DFT results

compound & symmetry & case & method & remark & result \\
\hline
Ba8SrB6N12 & Pm-3m & holes & r2SCAN with spin–orbit coupling & - & highest power factor over relaxation time (300 K) 21 ×10¹⁰ W/(m K² s); highest power factor over relaxation time (600 K) 49 ×10¹⁰ W/(m K² s); highest power factor over relaxation time (900 K) 60 ×10¹⁰ W/(m K² s) \\
Li$_{2}$SeO$_{4}$·H$_{2}$O & P2$_{1}$ & free holes & HSE06 with spin–orbit coupling & The holes are so heavy that they may hop rather than move in bands, which the calculation assumes & highest power factor over relaxation time (300 K) 6.0 ×10¹⁰ W/(m K² s); highest power factor over relaxation time (600 K) 5.3 ×10¹⁰ W/(m K² s); highest power factor over relaxation time (900 K) 5.6 ×10¹⁰ W/(m K² s) \\
Cd$_{4}$Te$_{2}$SeS & I$\bar{4}$2m & free holes & r2SCAN with spin–orbit coupling & The undoped crystal's own electrons and holes change the coefficient by 10 μV/K or more up to 10¹⁸ per cm³ at 900 K, and the second set's often at heavier doping and lower temperature too. Those values hang on the gap, and on giving electrons and holes the same relaxation time. r2SCAN usually makes a gap too narrow. HSE06 gives these bands a gap of 1.16 eV & highest power factor over relaxation time (with a coefficient of at least 100 microvolt per K, 300 K) 5.5 ×10¹⁰ W/(m K² s); highest power factor over relaxation time (with a coefficient of at least 100 microvolt per K, 600 K) 22 ×10¹⁰ W/(m K² s) \\
Sr5CaAl2O8F2 & Fmm2 & electrons & r2SCAN with spin–orbit coupling & - & highest power factor over relaxation time (300 K) 7.1 ×10¹⁰ W/(m K² s); highest power factor over relaxation time (600 K) 15 ×10¹⁰ W/(m K² s); highest power factor over relaxation time (900 K) 20 ×10¹⁰ W/(m K² s) \\
WMoS$_{4}$ & Amm2 & free holes & r2SCAN with spin–orbit coupling & The undoped crystal's own electrons and holes change the coefficient by 10 μV/K or more up to 10¹⁸ per cm³ at 900 K, and the second set's often at heavier doping and lower temperature too. Those values hang on the gap, and on giving electrons and holes the same relaxation time. r2SCAN usually makes a gap too narrow. HSE06 gives these bands a gap of 1.49 eV & highest power factor over relaxation time (with a coefficient of at least 100 microvolt per K, 900 K) 21 ×10¹⁰ W/(m K² s) \\
KMgBi & P4/nmm & free holes & HSE06 with spin–orbit coupling & - & highest power factor over relaxation time (300 K) 5.9 ×10¹⁰ W/(m K² s); highest power factor over relaxation time (600 K) 11 ×10¹⁰ W/(m K² s); highest power factor over relaxation time (900 K) 19 ×10¹⁰ W/(m K² s) \\
TiTeSe$_{4}$ & Imma & free holes & r2SCAN with spin–orbit coupling & The undoped crystal's own electrons and holes change the coefficient by 10 μV/K or more up to 10¹⁸ per cm³ at 300 K, up to 10¹⁹ at 600 K and up to 10²⁰ at 900 K, and the second set's often at heavier doping and lower temperature too. Those values hang on the gap, and on giving electrons and holes the same relaxation time. r2SCAN usually makes a gap too narrow. HSE06 gives these bands a gap of 0.45 eV & highest power factor over relaxation time (300 K) 5.0 ×10¹⁰ W/(m K² s); highest power factor over relaxation time (600 K) 15 ×10¹⁰ W/(m K² s); highest power factor over relaxation time (900 K) 26 ×10¹⁰ W/(m K² s) \\
Ag$_{2}$CdSiTe$_{4}$ & I$\bar{4}$2m & free holes & r2SCAN with spin–orbit coupling & The undoped crystal's own electrons and holes change the coefficient by 10 μV/K or more up to 10¹⁸ per cm³ at 600 K and up to 10¹⁹ at 900 K, and the second set's often at heavier doping and lower temperature too. Those values, of which some even have their sign reversed, hang on the gap, and on giving electrons and holes the same relaxation time. r2SCAN usually makes a gap too narrow. HSE06 gives these bands a gap of 0.90 eV & highest power factor over relaxation time (300 K) 9.4 ×10¹⁰ W/(m K² s); highest power factor over relaxation time (600 K) 28 ×10¹⁰ W/(m K² s); highest power factor over relaxation time (900 K) 45 ×10¹⁰ W/(m K² s) \\
As2 Cu1 Y1 Zn1 & P3m1 & holes & HSE06 with spin–orbit coupling & - & highest power factor over relaxation time (with a coefficient of at least 100 microvolt per K, 300 K) 3.9 ×10¹⁰ W/(m K² s); highest power factor over relaxation time (with a coefficient of at least 100 microvolt per K, 600 K) 16 ×10¹⁰ W/(m K² s); highest power factor over relaxation time (with a coefficient of at least 100 microvolt per K, 900 K) 37 ×10¹⁰ W/(m K² s) \\
Ba2Sr(PO4)2 & R-3m & electrons & HSE06 with spin–orbit coupling & - & highest power factor over relaxation time (300 K) 13 ×10¹⁰ W/(m K² s); highest power factor over relaxation time (600 K) 31 ×10¹⁰ W/(m K² s); highest power factor over relaxation time (900 K) 52 ×10¹⁰ W/(m K² s) \\
In$_{8}$As$_{7}$P & F$\bar{4}$3m & electron carriers & r2SCAN with spin–orbit coupling & The undoped crystal's own electrons and holes change the coefficient by 10 μV/K or more up to 10¹⁸ per cm³ at 600 K and up to 10¹⁸ at 900 K, and the second set's often at heavier doping and lower temperature too. Those values hang on the gap, and on giving electrons and holes the same relaxation time. r2SCAN usually makes a gap too narrow. HSE06 gives these bands a gap of 0.47 eV & highest power factor over relaxation time (with a coefficient of at least 100 microvolt per K, 600 K) 1.5 ×10¹⁰ W/(m K² s); highest power factor over relaxation time (with a coefficient of at least 100 microvolt per K, 900 K) 3.0 ×10¹⁰ W/(m K² s) \\
LuScO3 & Pnma & electrons & r2SCAN with spin–orbit coupling & - & highest power factor over relaxation time (300 K) 23 ×10¹⁰ W/(m K² s); highest power factor over relaxation time (600 K) 41 ×10¹⁰ W/(m K² s); highest power factor over relaxation time (900 K) 44 ×10¹⁰ W/(m K² s) \\